Calculated properties

According to r2SCAN, trigonal Zr3Co8Ga (space group P3m1) has a DOS at E_F of 0.75 per eV per atom. According to r2SCAN, hexagonal ordered Mg2PdIn0.5Ga0.5 (space group P-6m2) has an ε_2 at 3 eV excluding the intraband (Drude) term of 15 and an ε_2 at 5 eV excluding the intraband (Drude) term of 4.0. According to r2SCAN+SOC, tetragonal AgCd2AlO4 (space group I-42m) has a SOC-corrected r2SCAN band gap of 0.25 eV. At the LDA level, the (100) surface of tetragonal MoNi2Si2 (space group P4/mbm) (slab thickness = 10.1 Å) shows an electron work function of 5.41 eV. According to r2SCANh, tetragonal Cd16Be3SnS20 (space group I-4) has a calculated electronic band gap E_g with SOC included of 1.29 eV, a theoretical density of 4.56 g/cm^3 and a ΔE vs. competing phases of 59 meV atom⁻¹. At the PBEsol level, rhombohedral HgB2GeO6 (space group R-3) shows an electron band mass of 0.46 mₑ. At the r2SCAN level, Pd4Ag2Au5 (space group P-1) shows a bulk modulus B of 155 GPa. At the r2SCAN+rVV10 level, monoclinic CsHgAsS3 (space group P2_1/c) shows an averaged Cs self-IFC of 23 N/m, an averaged Hg self-IFC of 80 N/m, an averaged As self-IFC of 202 N/m and an averaged S self-IFC of 111 N/m. At the r2SCAN level, monoclinic Sr2GaNbO6 (space group C2/m) shows an electron band mass of 2.00 mₑ. At the r2SCAN level, trigonal Y2CuIn3 (space group P3m1) shows an elastic stiffness constant C11 of 134 GPa, an elastic stiffness constant C12 of 55.9 GPa, an elastic stiffness constant C13 of 36.8 GPa, an elastic stiffness constant C33 of 105 GPa, an elastic stiffness constant C44 of 57.1 GPa and an elastic stiffness constant C14 of 7.0 GPa. According to r2SCAN+U, tetragonal BiFe(AsO4)2 (space group I-4m2) has a ΔE to next VB (same spin) of 0.93 eV. At the r2SCAN+rVV10 level, tetragonal KLi2AsSe4 (space group I-42m) shows a V/N of 25.2 Å³ per atom. According to r2SCAN, Sr2PdPtIn4 (space group Amm2) has a V/N of 24.6 Å³ per atom. According to r2SCAN, monoclinic BaCa4Ag2 (space group P2_1/m) has a net magnetization of 0.04 μB/atom. According to r2SCAN+SOC, orthorhombic Fe2Co (space group Cmcm) has a spin-only saturation magnetization μ₀M_s of 2.48 T. In experiments on Fe2Co (phase not stated), the saturation magnetisation is 2.43 T (298 K, saturation induction, approximate composition). According to r2SCAN+rVV10, triclinic C13H18N2O3Sn (space group P-1) has a V/N of 8.8 Å³ per atom. At the r2SCAN+SOC level, holes in the valence band of hexagonal ZrSe2 (space group P6_3mc) (remark: The undoped crystal's own electrons and holes change the coefficient by 10 μV/K or more up to 10¹⁸ per cm³ at 600 K and up to 10¹⁹ at 900 K, and the second set's often at heavier doping and lower temperature too. Those values hang on the gap, and on giving electrons and holes the same relaxation time. r2SCAN usually makes a gap too narrow. HSE06 gives these bands a gap of 0.92 eV) shows a Seebeck coefficient at 900 K and a carrier concentration of 1e+19 cm⁻³ of 232 μV K⁻¹, a Seebeck coefficient at 900 K and a carrier concentration of 1e+20 cm⁻³ of 248 μV K⁻¹ and a Seebeck coefficient at 900 K and a carrier concentration of 1e+21 cm⁻³ of 89 μV K⁻¹. According to r2SCAN, hexagonal Pr3WO6(BO3) (space group P6_3) (at 300 kelvin) has a phonon thermal conductivity of 2.5 W m-1 K-1, a phonon thermal conductivity of the isotopically pure crystal of 2.5 W m-1 K-1, a κ_L at 100 nm grain size of 1.8 W m-1 K-1, a lattice component of thermal diffusivity of 1.1 mm²/s, a constant-volume heat capacity of 2.29 MJ/(m³ K) and a heat-capacity-weighted anharmonic linewidth (% of frequency) of 2.5. At the r2SCAN+rVV10 level, orthorhombic Mn2VCo6Ge3 (space group Immm) (remark: doubtful: it includes the strain energy of another functional's geometry) shows a mixing energy relative to MnCo2Ge and VCo2Ge in the Fm-3m structure of -18.13 meV atom⁻¹. At the r2SCAN level, rhombohedral Ce5Fe2B6 (space group R-3m) shows an average interband ε₂ between 800 and 2500 nm of 40. At the SCAN level, tetragonal NaNbO3 (space group P4mm) shows a reflectivity at 589 nm of 17.01 %, a RI at 589 nm of 2.404, a k (589 nm) of 0.000, a RI at 193 nm of 1.168 and a k (193 nm) of 1.141. At the r2SCAN level, tetragonal Nb4ZnSi (space group P4/mcc) (remark: metallic, and in good metals electrons carry most of the heat) shows a Pugh's ratio B/G of 1.73, a longitudinal sound velocity of 6.48 km s⁻¹, a sound velocity v_T (shear mode) of 3.70 km s⁻¹, an average speed of sound of 4.11 km s⁻¹, a Debye temperature of 481 K and a κ_L,min of 1.2 W m-1 K-1. At the r2SCAN+U level, triclinic TlCu5V3O13 (space group P-1) shows a maximum integrated spin magnetization within an atomic sphere of 0.72 Bohr magnetons. At the HSE06 level, the (001) surface of monoclinic Cu2CdGeSe2S2 (space group C2) (top layer half a layer of Cd, then Se, from the bulk band edges) shows a surface ionization energy of 5.40 eV.